First-principles data

formula; space group; method; remark; result; experiment
GaAlSe3; Cmc2_1; r2SCAN+rVV10; -; "mean atoms-in-molecules (AIM) charge on Ga 1.07 e; mean atoms-in-molecules (AIM) charge on Al 2.21 e; mean atoms-in-molecules (AIM) charge on Se -1.10 e"; -
NaZn(CO3)(OH); Pc; r2SCAN; signs depend on the cell's orientation; "SHG coefficient d32 -1.81 pm/V; SHG coefficient d33 1.39 pm/V; SHG coefficient d13 -0.55 pm/V; SHG coefficient d11 -0.32 pm/V; SHG coefficient d12 -0.06 pm/V; SHG coefficient d31 0.01 pm/V"; -
Ti3RuCu2; P4/mmm; r2SCAN; -; "Ru-site V_zz -0.58 ×10²¹ V/m²; EFG asymmetry parameter η at the Ru site 0.00; magnitude of the Ru quadrupole coupling constant 6.41 MHz; highest-frequency Ru NQR line 1.92 MHz; Cu-site V_zz 0.11 ×10²¹ V/m²; EFG asymmetry parameter η at the Cu site 0.00"; -
Cu4SiO6; C222; r2SCAN+U; not an altermagnet; "spin polarisation of the current along its most favourable direction 0.00 %; maximum altermagnetic splitting ΔE_max 0.00 eV; avg. altermagnetic splitting ΔE_avg 0.000 eV"; -
Zr3GeN2; P6_3/mmc; r2SCAN; -; "avg. Bader vol. (Zr) 13.1 Å³; avg. Bader vol. (Ge) 22.9 Å³; avg. Bader vol. (N) 12.4 Å³"; -
Cu2MgSiTe4; I-42m; r2SCAN+rVV10; -; V/N 27 Å³/atom; -
AgSe2; Pnnm; r2SCAN; -; "CIE 1976 lightness 49; redness (a*) 0.00; b* value -8; C* 8"; -
Gd2TiO5; P21/c; r2SCAN shifted to the HSE06 gap; -; "refractive index n for 589 nm light polarised at 31° to the c axis 1.95; index of refraction at 39° to the a-axis for a wavelength of 589 nm 2.04; n_b(589 nm) 2.06"; -
C12H6F2N2O4Zn; Fdd2; r2SCAN+rVV10; -; V/N 11 Å³/atom; -
AuRu2O3F6; Cm; HSE06; -; calculated band gap 1.9 eV; -
Cu2InSn; Pmmn; HSE12s; -; density of states within about 0.2 eV of the Fermi energy 0.292 states/eV per atom; -
InN(11-20)/GaAs(110) junction; -; r2SCAN+rVV10 with HSE06 band edges; this method missed its lab check; "valence band step from GaAs to InN -0.90 eV; conduction band step from GaAs to InN -1.52 eV"; the interface of InN with GaAs: valence band offset 0.94 eV (in size, (111) face, InN on GaAs(111), type II, photoemission), conduction band offset 1.66 eV (in size, (111) face, InN on GaAs(111), type II, photoemission)